Task: estimate the phonons at Γ and the response to a field (r2SCAN) result for Ge1 Li2 S3 (Cmc2<sub>1</sub>).
Answer: static permittivity, as AMSET was given it 7.0 and polar phonon's effective energy 50 meV

Q: What does DFT-PBEsol give for ordered Ge<sub>0.1</sub>Si<sub>0.9</sub> (R3m)?
A: The transverse speed of sound in a polycrystal is 4.772 km/s and the elastic Debye temperature is 576.9 K.

Task: estimate the DFT-r2SCAN result for Li3 Pm1 S6 Sc2 (C2/m).
Answer: nearest neighbours (Li–S) 2.57 Å, nearest neighbours (Sc–S) 2.60 Å and nearest neighbours (Pm–S) 2.77 Å

Task: estimate the DFT-HSE06 result for C14H10N4S2 (P21/c).
Answer: computed least direct gap 2.89 eV and computed band gap with spin-orbit coupling 2.86 eV

Task: estimate the DFT-r2SCAN result for As4 Bi1 La5 (I4/mmm).
Answer: formation energy -1.71 eV/atom

Q: What does r2SCAN+rVV10 give for Br6 Cs1 K1 Th1 (P-31c)?
A: The mean Bader basin volume (Cs) is 40.0 Å³, the mean Bader basin volume (K) is 22.4 Å³, the mean Bader basin volume (Th) is 21.3 Å³ and the mean Bader basin volume (Br) is 45.3 Å³.

Q: What does AFQMC on cohesion (with the RPA's size correction) give for CaScCCl (P63mc)?
A: The cohesive energy by AFQMC is 4.83 eV per atom and the share of the cohesive energy that comes from correlation is 34 %.

Task: estimate the r2SCAN+rVV10 result for Br6 Se1 Tl2 (I4/m).
Answer: bulk modulus 22 GPa

Task: estimate the r2SCAN+rVV10 result for C<sub>10</sub>H<sub>13</sub>ClN<sub>2</sub>O<sub>4</sub>S (C2/m).
Answer: mean Bader charge (C) 0.27 e, mean Bader charge (H) 0.19 e, mean Bader charge (O) -1.30 e, mean Bader charge (N) -1.48 e, mean Bader charge (S) 3.27 e and mean Bader charge (Cl) -0.24 e

Q: What does DFT-r2SCAN give for Be1 Ge1 N2 (Pna2<sub>1</sub>) (remark: signs depend on the cell's orientation)?
A: The Pockels coefficient (r33) is 0.63 pm/V, the Pockels coefficient (r13) is -0.22 pm/V, the Pockels coefficient (r23) is -0.16 pm/V, the Pockels coefficient (r42) is -0.03 pm/V and the Pockels coefficient (r51) is 0.02 pm/V.

Task: estimate the DFT-r2SCAN result for K3IrF7 (Cm).
Answer: energy above hull 49 meV/atom, cohesive energy 3.91 eV/atom, density 3.98 g/cm³, formation energy with spin-orbit coupling -2.486 eV/atom and cohesive energy with spin-orbit coupling 3.86 eV/atom

Q: What does DFT-r2SCAN give for LaZn2Ga2 (I4/mmm)?
A: The interband ε2 (3 eV) is 18 and the interband ε2 (5 eV) is 8.1.

Q: What does DFT-r2SCAN give for Sr2GdOsO6 (P21/c)?
A: The electron effective mass is 0.84 m_e.

Q: What does DFT-HSE06 give for GdYPd6In (P3m1)?
A: The computed band gap is 0.00 eV.

Task: estimate the rVV10 result for As2 Ge1 Te4 (R-3m) (+1.2% biaxial strain in the (0001) plane).
Answer: lowest optical phonon at the zone centre (negative if imaginary) -79.44 cm⁻¹

Q: What does DFT-r2SCAN give for N1 Pt2 V1 (R3m)?
A: The volume is 12.8 Å³/atom.

Q: What does DFT-PBEsol give for Cs3 Cu1 F6 (P-1)?
A: The lowest optical phonon at the zone centre (negative if imaginary) is 32.54 cm⁻¹.

Q: What does DFT-PBEsol give for Nb2MoIrO8 (Imm2)?
A: The density of states within about 0.4 eV of the Fermi level is 0.307 states/eV per atom, the spin polarisation near the Fermi level is 19.63 % and the largest spin moment on one atom is 0.600 μB.

Q: What does r2SCAN with HSE06 band edges give for Al vacancy in GaAl3P4 (P-43m) (in the growth that favours it most) (remark: further charges may be stable)?
A: The formation energy with Fermi level at valence band top (charge -3) is 7.99 eV.

Task: estimate the DFT-r2SCAN result for Ba1 O10 Si3 Y2 (P2<sub>1</sub>/m).
Answer: rms displacement at 298 K (Si, a) 0.068 Å, rms displacement at 298 K (Si, b) 0.074 Å, rms displacement at 298 K (Si, c) 0.067 Å, rms displacement at 298 K (O, a) 0.092 Å, rms displacement at 298 K (O, b) 0.097 Å and rms displacement at 298 K (O, c) 0.093 Å

Task: estimate the DFT-r2SCAN result for La2 O6 Pu1 Rb3 (C2/m).
Answer: electron mass (at 5° from [101]) 0.81 m_e, electron mass (along b) 0.87 m_e and electron mass (at 10° from [10−1]) 0.98 m_e

Q: What does RPBE give for the (010) surface plane of Mo1 Nb2 Ti1 (Immm)?
A: The adsorption energy of O by RPBE is -2.63 eV.

Q: What does r2SCAN with HSE06 band edges give for O vacancy in CaAl2SiO6 (Cc) (site 4a at 0.37 0.22 0.08) (remark: further charges may be stable)?
A: The transition level above valence band (+2/+1) is 3.85 eV, the transition level below conduction band (+2/+1) is 2.79 eV, the transition level above valence band (+1/0) is 4.03 eV and the transition level below conduction band (+1/0) is 2.62 eV.

Task: estimate the DFT-HSE06 result for Ca2 Ge3 In1 Ir4 (P-4m2) (-3.6% uniaxial strain along [001], other dimensions held).
Answer: energy relative to the unstrained cell 15.39 meV/atom and uniaxial stress, positive in tension -7.992 GPa